Computed values

MACE-MPA-0 (machine-learned potential) predicts that tetragonal PdO [P42/mmc] has a cell volume V (4 atoms) of 51.91 Å³.
HSE06 predicts that BaCaN2H2 [I4/mcm, no. 140] has a cell volume V of 327.4 Å³ and a number of formula units Z of 4.
r²SCAN gives FrNp2O6 [P-1] a cell volume V of 352.6 Å³ and a number of atoms in the cell of 18.
PET-OMAD-S (machine-learned potential) gives Be4IrTl [F-43m, no. 216] a cell volume V of 263.3 Å³, a number of atoms in the cell of 24 and a volume per atom of 10.97 Å³.
r²SCAN gives LaMgPt2Si2 [P-3m1, no. 164] a cell volume V (Z = 1) of 112.5 Å³.
r²SCAN+D4 predicts that La2GeI2 [R-3m] has a cell volume V (hexagonal axes, 15 atoms) of 572.1 Å³ and a volume per atom of 38.14 Å³.
r²SCAN+rVV10 predicts that Sr2SnAsP [P2_1/m, no. 11] has a cell volume V (Z = 2) of 303.5 Å³ and a volume per atom of 30.35 Å³.
r²SCAN gives scheelite-type SmAsO4 a cell volume V of 294.7 Å³, a number of atoms in the cell of 24 and a volume per atom of 12.28 Å³.
PET-MAD-S 1.6 (machine-learned potential) predicts that K2NaAlF6 [Fm-3m] has a cell volume V (Z = 4) of 527.7 Å³.
r²SCAN gives CdZn2HgSeTe3 [Cm, no. 8] a cell volume V of 484.0 Å³ and a number of formula units Z of 2.
r²SCAN gives AgCuO2 [P6_3/mmc, no. 194] a cell volume V of 93.60 Å³, a number of formula units Z of 2 and a volume per atom of 11.70 Å³.
PBEsol predicts that ordered InP0.75Sb0.25 [P-43m, no. 215] has a cell volume V (8 atoms) of 220.5 Å³ and a volume per atom of 27.56 Å³.